| Compound | Symmetry | System | Functional | Remark | Result |
|---|---|---|---|---|---|
| Mo2As3 | P21/m | - | DFT-r2SCAN | - | shortest distance between two atoms 2.503 Å |
| BaPdPtGa5 | Imm2 | - | DFT-r2SCAN | - | volume 19.8 Å³ per atom |
| LuAgSSe | R-3m | -3% biaxial strain in the (11-20) plane | DFT-r2SCAN | - | static dielectric constant 20.1 |
| CuKSeBr6 | C2 | - | r²SCAN+SOC | - | valence spin splitting 34 meV; conduction spin splitting 140 meV |
| ZrCuAs2 | P4/nmm | - | DFT-r2SCAN | - | interband ε2 (0.5 eV) 32; interband ε2 (0.75 eV) 22; interband ε2 (1 eV) 27; interband ε2 (1.25 eV) 32; interband ε2 (1.5 eV) 28; interband ε2 (2 eV) 23 |
| PdNiBeO4 | Imma | - | r²SCAN+U | - | mean spins with what they induce (Ni) 2 μB |
| Ti2AlCu | P4/mmm | - | N12 | without LO-TO splitting | highest zone-center phonon frequency 390 cm⁻¹ |
| Ru3Mo | P-6m2 | - | DFT-r2SCAN | - | resistivity times mean free path along worst axis 6.85 ×10⁻¹⁶ Ω m² |
| CoMnTe2 | P-4m2 | - | r²SCAN+rVV10 | - | log moment slope with log volume 0.35; hydrostatic bulk modulus 20.2 GPa |
| FrRbAg2Po2 | P-3m1 | - | r²SCAN+rVV10 | - | field gradient Vzz (Ag) 14.7 ×10²¹ V/m²; field gradient's asymmetry (Ag) 0.00; field gradient Vzz (Po) -54.6 ×10²¹ V/m²; field gradient's asymmetry (Po) 0.00 |
| C12H16CoN6O2S2 | P-1 | - | r²SCAN+rVV10 | - | gap slope with pressure 19.6 meV/GPa; theoretical gap slope with log volume -0.26 eV; theoretical least direct gap slope with log volume -0.12 eV; log moment slope with log volume -0.05; hydrostatic bulk modulus 13.3 GPa |
| Sc2Y3S7 | C2/m | - | DFT-r2SCAN | - | resistivity times mean free path along worst axis 463 ×10⁻¹⁶ Ω m² |